First-principles data

| crystal | space group | theory | remark | result |
|---|---|---|---|---|
| RbBeInF6 | P21/m | DFT-HSE06 | - | calculated minimum direct energy gap 7.38 eV; calculated band gap including spin-orbit coupling 7.34 eV |
| CoBr2·6H2O | C2/m | DFT-HSE06 | - | calculated minimum direct energy gap 4.73 eV |
| Ba2CdAs2 | Cmc21 | DFT-HSE06 | - | calculated minimum direct energy gap 1.07 eV; calculated band gap including spin-orbit coupling 1.03 eV |
| Cl3CsOsRe2Se4 | Cc | DFT-HSE06 | - | calculated minimum direct energy gap 2.68 eV |
| AlCaNbO5 | Cc | DFT-HSE06 | - | calculated minimum direct energy gap 4.90 eV; calculated band gap including spin-orbit coupling 4.85 eV |
| Na6Sr3P4S16 | R3m | DFT-r2SCAN | - | calculated minimum direct energy gap 2.76 eV |
| O8SeTe3 | P-1 | GW (G₀W₀@r2SCAN) | - | calculated minimum direct energy gap 4.46 eV; renormalisation factor Z at the valence-band maximum 0.77; quasi-particle pole strength at the conduction band bottom 0.81; calculated band gap including spin-orbit coupling 4.35 eV; calculated direct band gap with SOC 4.38 eV |
| IPrS | R-3m | DFT-HSE06 | 4f levels left out | calculated minimum direct energy gap 3.60 eV; calculated band gap including spin-orbit coupling 3.18 eV; calculated direct band gap with SOC 3.50 eV |
| cesium zirconate (Cs2ZrO3) | Cmcm | DFT-HSE06 | - | calculated minimum direct energy gap 5.40 eV; calculated band gap including spin-orbit coupling 5.39 eV |
| Ba3O7Ti2 | Fmm2 | DFT-HSE06 | - | calculated minimum direct energy gap 4.03 eV |
| LaRbSe2 | R-3m | DFT-HSE06 | - | calculated minimum direct energy gap 3.38 eV; calculated band gap including spin-orbit coupling 2.85 eV; calculated direct band gap with SOC 3.23 eV |
| BeCu3O5Zn | P42mc | DFT-HSE06 | - | calculated minimum direct energy gap 2.91 eV; mass per unit volume 5.64 g cm⁻³; signed distance to the hull of all other phases (positive above) 48 meV/atom |
| As4CsK3Si2 | Cm | DFT-HSE06 | - | calculated minimum direct energy gap 2.14 eV; calculated band gap including spin-orbit coupling 1.66 eV |
| Cl5Cs2ITc | I4mm | DFT-HSE06 | - | calculated minimum direct energy gap 2.62 eV |
| I6In2PbSr | R3 | r2SCAN+rVV10 | - | calculated minimum direct energy gap 2.76 eV; calculated band gap including spin-orbit coupling 1.94 eV |
| H6InNO6P2 | P63mc | DFT-HSE06 | - | calculated minimum direct energy gap 6.13 eV; calculated band gap including spin-orbit coupling 6.13 eV |